Task: estimate the vdW-DF3-opt2 result for ZrI2 (space group Pmn21).
Answer: unit cell volume 377.4 Å³ and number of atoms in the cell 12

Task: estimate the r²SCAN result for Cd₅Ir₆Al (space group Immm).
Answer: unit cell volume 385.3 Å³ and number of formula units Z 2

Task: estimate the r2SCAN+rVV10 result for LiGdZn2N16H32Cl8 (space group P2/m).
Answer: unit cell volume 577.8 Å³, number of atoms in the cell 60 and volume per atom 9.630 Å³

Task: estimate the r2SCAN+D4 result for LuCdCBr (space group P-3m1).
Answer: unit cell volume (Z = 2) 159.9 Å³ and volume per atom 19.99 Å³